Simulation summary

- TlLa2CuSe4 (space group Cmcm, orthorhombic): r2SCAN+rVV10 field gradient Vzz (Cu) -1.53 ×10²¹ V/m², field gradient's asymmetry (Cu) 1, quadrupole coupling size (Cu) 8.16 MHz, highest NQR line (Cu) 4.71 MHz
- PdAgSn2 (space group P-3m1, trigonal): r²SCAN field gradient Vzz (Sn) 5.22 ×10²¹ V/m², field gradient's asymmetry (Sn) 0.00
- Ba3Ru2O9 (space group R-3c, rhombohedral): r²SCAN field gradient Vzz (Ba) -1.99 ×10²¹ V/m², field gradient's asymmetry (Ba) 0.93, quadrupole coupling size (Ba) 11.3 MHz, highest NQR line (Ba) 6.43 MHz, field gradient Vzz (Ru) 2.79 ×10²¹ V/m², field gradient's asymmetry (Ru) 0.00
- Pd4Pt3Cu2 (space group C2/m, monoclinic): r²SCAN field gradient Vzz (Cu) -1.24 ×10²¹ V/m², field gradient's asymmetry (Cu) 0.55, quadrupole coupling size (Cu) 6.59 MHz, highest NQR line (Cu) 3.46 MHz
- C9H9NO2 (space group P-1): r2SCAN+rVV10 field gradient Vzz (N) -7.28 ×10²¹ V/m², field gradient's asymmetry (N) 0.38, quadrupole coupling size (N) 3.60 MHz, highest NQR line (N) 3.04 MHz
- CaNF (space group C2/m, monoclinic): r²SCAN field gradient Vzz (Ca) 1.40 ×10²¹ V/m², field gradient's asymmetry (Ca) 0.96, quadrupole coupling size (Ca) 1.38 MHz, highest NQR line (Ca) 0.267 MHz, field gradient Vzz (N) -1.64 ×10²¹ V/m², field gradient's asymmetry (N) 0.54
- ZrFeRu2C (space group P4/mmm, tetragonal): r²SCAN field gradient Vzz (Ru) -5.56 ×10²¹ V/m², field gradient's asymmetry (Ru) 0.40, quadrupole coupling size (Ru) 61.9 MHz, highest NQR line (Ru) 18.0 MHz, field gradient Vzz (C) 0.01 ×10²¹ V/m²
- YSc3O6 (space group Ia-3, cubic): r²SCAN field gradient Vzz (O) -1.97 ×10²¹ V/m², field gradient's asymmetry (O) 0.61, quadrupole coupling size (O) 1.22 MHz, highest NQR line (O) 0.344 MHz
- Sr4WN4Cl2 (space group P21/m): r²SCAN field gradient Vzz (W) -11.9 ×10²¹ V/m², field gradient's asymmetry (W) 0.39
- CaCu4In (space group F-43m, cubic): r²SCAN field gradient Vzz (Ca) 0.00 ×10²¹ V/m², field gradient Vzz (Cu) -5.01 ×10²¹ V/m², field gradient's asymmetry (Cu) 0.00, quadrupole coupling size (Cu) 26.7 MHz, highest NQR line (Cu) 13.3 MHz, field gradient Vzz (In) 0.00 ×10²¹ V/m²
- Am2PN4 (space group Pnma, orthorhombic): r²SCAN field gradient Vzz (P) 1.34 ×10²¹ V/m², field gradient's asymmetry (P) 0.98
- Y2NiGa (space group P4/mmm): r²SCAN field gradient Vzz (Ga) -3.75 ×10²¹ V/m², field gradient's asymmetry (Ga) 0.00, quadrupole coupling size (Ga) 15.5 MHz, highest NQR line (Ga) 7.76 MHz
- YIrC2 (space group Amm2, orthorhombic): r²SCAN field gradient Vzz (Y) -0.75 ×10²¹ V/m², field gradient Vzz (C) -3.50 ×10²¹ V/m², field gradient's asymmetry (C) 0.60
- Na4InRh3O8 (space group R-3m): r²SCAN field gradient Vzz (In) 7.14 ×10²¹ V/m², field gradient's asymmetry (In) 0.00, quadrupole coupling size (In) 133 MHz, highest NQR line (In) 22.2 MHz, field gradient Vzz (Rh) 2.79 ×10²¹ V/m², field gradient's asymmetry (Rh) 0.72
- CsTcO4 (space group Pnma): r²SCAN field gradient Vzz (Cs) -5.00 ×10²¹ V/m², field gradient's asymmetry (Cs) 0.34, quadrupole coupling size (Cs) 0.415 MHz, highest NQR line (Cs) 0.088 MHz, field gradient Vzz (Tc) -0.198 ×10²¹ V/m², field gradient's asymmetry (Tc) 0.26
- BaTi2As2O (space group P4/mmm, tetragonal): r²SCAN field gradient Vzz (Ba) -2.82 ×10²¹ V/m², field gradient's asymmetry (Ba) 0.06, quadrupole coupling size (Ba) 16.1 MHz, highest NQR line (Ba) 8.04 MHz, field gradient Vzz (Ti) 6.74 ×10²¹ V/m², field gradient's asymmetry (Ti) 0.03